r²SCAN+SOC run on CaSn(AsO4)2 [No. 12], p-type transport finished: S (900 K, doping 1e+18 cm⁻³) = 791 uV/K, S (900 K, doping 1e+19 cm⁻³) = 593 uV/K, S (900 K, doping 1e+20 cm⁻³) = 394 uV/K, S (900 K, doping 1e+21 cm⁻³) = 196 uV/K
r²SCAN+SOC run on CuInZrSe2S [Cmcm], electrons (remark: The undoped crystal's own electrons and holes change the coefficient by 10 μV/K or more up to 10¹⁹ per cm³ at 600 K and up to 10¹⁹ at 900 K, and the second set's often at heavier doping and lower temperature too. Those values hang on the gap, and on giving electrons and holes the same relaxation time. r2SCAN usually makes a gap too narrow. HSE06 gives these bands a gap of 0.79 eV) finished: S (900 K, doping 1e+19 cm⁻³) = -206 uV/K, S (900 K, doping 1e+20 cm⁻³) = -290 uV/K, S (900 K, doping 1e+21 cm⁻³) = -107 uV/K
r²SCAN+SOC run on BaMgTe2O7 [No. 40], p-type transport finished: S (900 K, doping 1e+18 cm⁻³) = 755 uV/K, S (900 K, doping 1e+19 cm⁻³) = 556 uV/K, S (900 K, doping 1e+20 cm⁻³) = 358 uV/K, S (900 K, doping 1e+21 cm⁻³) = 165 uV/K
HSE06+SOC run on orthorhombic tin tungstate, p-type transport finished: S (900 K, doping 1e+18 cm⁻³) = 800 uV/K, S (900 K, doping 1e+19 cm⁻³) = 602 uV/K, S (900 K, doping 1e+20 cm⁻³) = 403 uV/K, S (900 K, doping 1e+21 cm⁻³) = 203 uV/K
r²SCAN+SOC run on Sr2Ti6O11N2 [No. 8], negative charge carriers (e⁻) finished: S (900 K, doping 1e+18 cm⁻³) = -775 uV/K, S (900 K, doping 1e+19 cm⁻³) = -576 uV/K, S (900 K, doping 1e+20 cm⁻³) = -378 uV/K, S (900 K, doping 1e+21 cm⁻³) = -185 uV/K
HSE06+SOC run on anti-Ruddlesden-Popper Ca4P2O, p-type transport finished: S (900 K, doping 1e+18 cm⁻³) = 708 uV/K, S (900 K, doping 1e+19 cm⁻³) = 510 uV/K, S (900 K, doping 1e+20 cm⁻³) = 315 uV/K, S (900 K, doping 1e+21 cm⁻³) = 142 uV/K
HSE06+SOC run on sodium silicide (NaSi) [No. 15], p-type transport finished: S (900 K, doping 1e+18 cm⁻³) = 711 uV/K, S (900 K, doping 1e+19 cm⁻³) = 513 uV/K, S (900 K, doping 1e+20 cm⁻³) = 316 uV/K, S (900 K, doping 1e+21 cm⁻³) = 128 uV/K
r²SCAN+SOC run on Cu2SiSeS2 [No. 44], p-type transport (remark: The undoped crystal's own electrons and holes change the coefficient by 10 μV/K or more up to 10¹⁹ per cm³ at 600 K and up to 10²⁰ at 900 K, and the second set's often at heavier doping and lower temperature too. Those values, of which some even have their sign reversed, hang on the gap, and on giving electrons and holes the same relaxation time. r2SCAN usually makes a gap too narrow. HSE06 gives these bands a gap of 1.26 eV) finished: S (900 K, doping 1e+18 cm⁻³) = -168 uV/K, S (900 K, doping 1e+19 cm⁻³) = 21 uV/K, S (900 K, doping 1e+20 cm⁻³) = 271 uV/K, S (900 K, doping 1e+21 cm⁻³) = 111 uV/K